Simulation summary

Calculations on Sn3Hf5 (No. 193) with r2SCAN0 yield a lattice constant a of 8.391 Å and a lattice constant c of 5.694 Å. Experimentally, it has a = 8.39 Å (Mn5Si3 type).
With r2SCAN+rVV10, we obtain for YLiFr2I6 (No. 225) an electron density of states mass of 3.9 m_e, an effective density of conduction states at 300 K of 2e+20 per cm³, a distance to the next conduction band of 0.00 eV, a hole mass of 1.2 m_e, a hole density of states mass of 4.9 m_e and an effective density of valence states at 300 K of 2.8e+20 per cm³.
With LDA, we obtain for InGaN2 (R3m) a volume of 13 Å³ per atom.
With r²SCAN, we obtain for Ni3Sb (No. 59) a bulk modulus of 188 GPa.